Computed values

1. Ba₂NaO [I4/mcm, no. 140]: r2SCAN+rVV10 unit cell volume 709.0 Å³, number of atoms in the cell 16
2. zinc-blende BP [F-43m]: GFN1-xTB (tight binding) unit cell volume 95.75 Å³, number of atoms in the cell 8, volume per atom 11.97 Å³
3. AgNbZr₂ [P4/mmm, no. 123]: r2SCAN+D3(BJ) unit cell volume (4 atoms) 79.54 Å³
4. spessartine (Al₂Mn₃Si₃O₁₂): vdW-DF3-opt2 unit cell volume 1579 Å³, number of formula units Z 8